We ran r²SCAN+rVV10 with HSE06 band edges on GeI2 on GaTe (remark: this method failed a lab check: barrier for holes) and found that its hole barrier from the lower sheet into the upper is 0.633 eV.

We ran r2SCAN on orthorhombic La3Ru4P4 (Immm) and found that its states at the Fermi level is 0.67 per eV per atom.

We ran r²SCAN+rVV10 on amorphous germanium-antimony-tellurium-selenium (32 at.% Ge, 16 at.% Sb, 21 at.% Te and 31 at.% Se) (remark: a learned potential made the glass) and found that its mean Born charge (Ge) is 2.16 e, its mean Born charge (Sb) is 2.43 e, its mean Born charge (Se) is -2.25 e and its mean Born charge (Te) is -1.81 e.

When interstitial C in wurtzite BeO (P63mc) is calculated with r²SCAN, against HSE06's band edges, the defect's donor level, below the conduction-band bottom is 5.33 eV, the defect's acceptor level, above the valence-band top is 5.58 eV and the defect's deepest level, from the nearer band edge is 4.24 eV.

We ran r2SCAN on the Ni 2p photoelectron line of orthorhombic Ni3B (Pnma) (reference: NiAl, in space group 221) and found that its binding energy from the Fermi level is 852.39 eV, its binding energy shift is -0.41 eV, its initial state part of the shift is -0.14 eV and its screening part of the shift is -0.27 eV.

We ran HSE06+D3(BJ) on monoclinic HfZrSe2Te2 (Cm) ((100) in-plane biaxial strain of +1.5%) (remark: doubtful: the gap is so narrow that the bands may be crossed or inverted) and found that its calculated smallest direct gap is 0.137 eV.

When trigonal CsCu3Zn2Ti2O10Cl (P-3m1) is calculated with r2SCAN, the formation energy is -1.84 eV per atom.

We ran r²SCAN+U+rVV10 on monoclinic CrF3 (C2/m) and found that its volume is 12.3 Å³ per atom.

We ran r2SCAN on MnSi3 on amorphous Al2O3 (remark: a learned potential made the glass) and found that its work function of the parted electrode is 4.71 eV and its unrelaxed work of separation is 1.25 J/m².

We ran r2SCAN on orthorhombic SrMg2CrN4 (Pmn2_1) and found that its elastic constant (C44) is 30.3 GPa, its elastic constant (C55) is 66.2 GPa and its elastic constant (C66) is 67.2 GPa.

When monoclinic Mg3CdHf4Pd6 (Pm) is calculated with rVV10 (remark: doubtful: the average over energy may be far from the value at the Fermi level itself, and can even change the other way), the density of states within about 0.4 eV of the Fermi level is 0.710 states/eV per atom.

We ran r2SCAN on Sc2GaN (R-3m) and found that its resistivity times mean free path along worst axis is 17.9 ×10⁻¹⁶ Ω m².

We ran r2SCAN on monoclinic TiCo3P2 (C2/m) and found that its volume is 11.5 Å³ per atom.

We ran r2SCAN on monoclinic Nb8CuNi3 (C2/m) and found that its elastic Debye temperature is 371.8 K.

We ran r2SCAN on rhombohedral Ni7Zn6Ge2 (R-3m) and found that its formation energy is -0.23 eV per atom.

When rhombohedral Sr2AuAl6Si4 (R-3m) is calculated with r2SCAN, the mean Bader basin volume (Sr) is 19.7 Å³, the mean Bader basin volume (Au) is 38.4 Å³, the mean Bader basin volume (Al) is 8.5 Å³ and the mean Bader basin volume (Si) is 38.0 Å³.

We ran r²SCAN+rVV10 on La6Ir2AsSe3 (C2/m) and found that its mean Bader basin volume (La) is 22.5 Å³, its mean Bader basin volume (Ir) is 33.0 Å³, its mean Bader basin volume (As) is 33.7 Å³ and its mean Bader basin volume (Se) is 34.2 Å³.

When monoclinic Fe2OF3 (Cm) is calculated with r²SCAN+U, the energy above hull is 47 meV/atom and the density is 4.38 g/cm³.

We ran learned potential, on a structure that it relaxed and DFT didn't on the (110) surface of chalcopyrite Ga2SbAs and found that its adsorption energy of O by a learned potential, on a structure that it relaxed and DFT didn't is 0.71 eV, its adsorption energy of S by a learned potential, on a structure that it relaxed and DFT didn't is -0.41 eV and its adsorption energy of O less that of S by a learned potential, on a structure that it relaxed and DFT didn't is 1.12 eV.

When holes in AgCuAl2Te4 (I-4) is calculated with r²SCAN + spin-orbit coupling, the Seebeck coefficient at 600 K (doping 1e+18 per cm³) is 579 μV/K, the Seebeck coefficient at 600 K (doping 1e+19 per cm³) is 383 μV/K, the Seebeck coefficient at 600 K (doping 1e+20 per cm³) is 204 μV/K and the Seebeck coefficient at 600 K (doping 1e+21 per cm³) is 80 μV/K.

We ran r2SCAN on orthorhombic TiCu3Zn (Cmcm) and found that its formation energy is -0.13 eV per atom.

When tetragonal Na3Pd (I4/mmm) is calculated with PBEsol, the volume is 22.6 Å³ per atom.

We ran r2SCAN on Pt3Ni on amorphous Al2O3 (remark: a learned potential made the glass) and found that its work function of the parted electrode is 5.268 eV and its unrelaxed work of separation is 1.393 J/m².

When rhombohedral BiGaO3 (R3c) is calculated with r2SCAN, the spontaneous polarisation is 103 μC/cm², the switching barrier upper bound is 53.7 meV/atom, the polar well depth upper bound is 53.7 meV/atom, the ideal switching field upper bound is 10.5 MV/cm and the non-polar reference's energy above the crystal is 53.7 meV/atom.

We ran PBEsol on triclinic TaTiMo10 (P-1) and found that its lowest optical phonon at the zone centre (negative if imaginary) is 135.7 cm⁻¹.

When LiPaPd2As2 (P-3m1) is calculated with r2SCAN, the band centre from the valence band top (filled shells, As 4s) is -11.51 eV, the electrons per atom (filled shells, As 4p) is 3.6 and the band centre from the valence band top (filled shells, As 4p) is -3.65 eV.

We ran r2SCAN on Ca4FeSn8 (Pmm2) and found that its field gradient Vzz (Fe) is 1.75 ×10²¹ V/m² and its field gradient's asymmetry (Fe) is 0.01.

We ran rVV10 on orthorhombic OsOI2 (Immm) and found that its calculated band gap is 0.00 eV.

We ran r²SCAN+rVV10 on a film of orthorhombic InI(010) on cubic Si(111), fit 3 and found that its shortest distance across is 2.66 Å.

When monoclinic K2BaPaTe4 (P2/m) is calculated with r²SCAN+rVV10, the energy above hull is 29 meV/atom, the cohesive energy is 4.07 eV/atom, the density is 5.02 g/cm³ and the formation energy with spin-orbit coupling is -1.449 eV/atom.

We ran r²SCAN+rVV10 on monoclinic Cs2Tb2HfTe6 (C2/m) and found that its formation energy is -1.47 eV per atom.

We ran r2SCAN on tetragonal W5Si (P4/nmm) and found that its formation energy is -0.08 eV per atom.